Crystal & Space group & System & lab value & Functional & Remark & Result \\
\hline
orthorhombic Mg3Ni2Y2 & #65 & - & - & r2SCAN meta-GGA & - & Y 4d projected DOS at the Fermi level (states/eV per Y atom) 0.84; Ni 3d projected DOS at the Fermi level (states/eV per Ni atom) 0.51 \\
orthorhombic Au2Cu & #62 & (010)-oriented surface, 8.0 Å film & - & WC & - & average DOS within approximately ±0.2 eV of the Fermi level 0.328 states/eV per atom \\
orthorhombic Ag2BiGeS4 & #31 & - & - & r2SCAN+rVV10 & - & Fermi-level DOS including spin-orbit effects 0.20 per eV per atom \\
orthorhombic CaGaIn2Sn & #63 & - & - & r2SCAN meta-GGA & - & hyperbolic bandwidth 0.00 eV; average interband ε₂ between 800 and 2500 nm 81 \\
film of hexagonal LaZn5(10-10) on B1 MgO(100) & - & - & - & r2SCAN+rVV10 & - & shortest nearest-neighbour distance across the interface 2.11 Å; interface dipole 1.79 eV \\
orthorhombic Br3RbYb & #62 & - & - & r2SCAN+rVV10 & - & volume per atom 34.0 A^3/atom \\
hexagonal Bi2VY6 & #189 & - & - & r2SCAN with spin–orbit coupling & - & orbital moment per V atom (M ∥ c) -0.031 Bohr magnetons; V orbital moment for magnetization along the a axis -0.040 Bohr magnetons \\
4H-CSi & - & (11-20)-oriented surface, terminated by CSi over CSi & CSi (phase not stated): mean surface energy = 2.8 J/m² (ceramic) & r2SCAN meta-GGA & - & surface energy γ 3.03 J m-2 \\
rhombohedral BrIPb & #166 & at 2 GPa & - & rVV10 & - & minimum optical phonon frequency ω_min at the Γ point (imaginary modes negative) 26.52 1/cm \\
monoclinic BiNaO8Se2 & #12 & - & - & r2SCAN meta-GGA & - & linear pressure coefficient of Eg 70.1 meV/GPa; computed band gap volume deformation potential -1.62 eV; computed logarithmic volume derivative of the minimum direct bandgap -2.01 eV; bulk modulus 23.1 GPa \\
Zr-Ni-Mo metallic glass (22 at.% Ni and 6 at.% Mo, balance Zr) & - & - & - & r2SCAN meta-GGA & a learned potential made the glass; this method failed its lab check & κ_total(100 K) 2.10 W/(m K); κ_total(150 K) 2.96 W/(m K); κ_total(200 K) 3.80 W/(m K); κ_total(250 K) 4.62 W/(m K); κ_total(400 K) 7.09 W/(m K); κ_total(500 K) 8.75 W/(m K) \\
orthorhombic Al4Ba3Pt4 & #63 & - & - & r2SCAN meta-GGA & - & product of resistivity and electron mean free path along the least favourable axis 37.1 ×10⁻¹⁶ Ω m² \\
hexagonal As2ZnZr6 & #189 & - & - & r2SCAN meta-GGA & - & Zr 4d projected DOS at the Fermi level (states/eV per Zr atom) 0.73; Zn 3d projected DOS at the Fermi level (states/eV per Zn atom) 0.037; As 4s projected DOS at the Fermi level (states/eV per As atom) 0.007; As 4p projected DOS at the Fermi level (states/eV per As atom) 0.079 \\
triclinic C6H14S2Te & #2 & - & - & r2SCAN+rVV10 & - & electron DOS effective mass 2.2 mₑ; NC (300 K) 8.1e+19 cm⁻³; gap to the next-higher conduction band 0.50 eV; hole eff. mass 8.4 mₑ; density of states effective mass of holes 7.6 mₑ; VB effective density of states at 300 K 5.3e+20 cm⁻³ \\
trigonal Br6CdKSc & #163 & - & - & r2SCAN+rVV10 & - & conduction-band effective mass 2.40 mₑ \\
Sr2Cr3As2O2 & I4/mmm & - & - & r2SCAN meta-GGA & - & O 2p orbital occupancy per atom 5.2; oxygen 2p band centre (filled states only, Fermi level at zero) -4.31 eV \\
monoclinic C2ILaO6 & #15 & - & - & r2SCAN meta-GGA & - & mean onsite force constant of the lanthanum atoms 174 N/m; mean onsite force constant of the carbon atoms 870 N/m; mean onsite force constant of the iodine atoms 118 N/m; mean onsite force constant of the oxygen atoms 385 N/m \\
trigonal S2SbY3 & #164 & - & - & r2SCAN meta-GGA & - & ε2^inter(3 eV) 5.3; ε2^inter(5 eV) 6.2 \\
rhombohedral AsGaSZn & #160 & Ga antisite on the Zn site & - & r2SCAN with HSE06 band edges & - & unpaired electron count at charge +1 0.00; unpaired electron count at charge 0 1; unpaired electron count at charge -1 0.00 \\
F-43m BN(110) on P42/mnm MgF2(110), fit 2 & - & - & - & r2SCAN+rVV10 with HSE06 band edges & - & VBO (film − the substrate) 3.73 eV; CBO (film − the substrate) -0.109 eV \\
α-Mn-type Hf5Re24 & - & - & - & r2SCAN meta-GGA & - & formation energy per atom -0.29 eV per atom \\
hexagonal InPtY & #189 & - & - & r2SCAN meta-GGA & - & volume per atom 21.7 A^3/atom \\
tetragonal B4Co4U & #137 & - & - & r2SCAN meta-GGA & - & average interband ε₂ between 800 and 2500 nm 35 \\
NiP & Pbca & - & - & r2SCAN meta-GGA & - & ωp 2.56 eV; rms band velocity at the Fermi level 3.33 ×10⁵ m/s; bulk resistivity × electron mean free path 26.6 ×10⁻¹⁶ Ω m²; lowest plasma frequency ωp 2.34 eV; ωp,max 2.84 eV; best-axis ρλ 23.3 ×10⁻¹⁶ Ω m² \\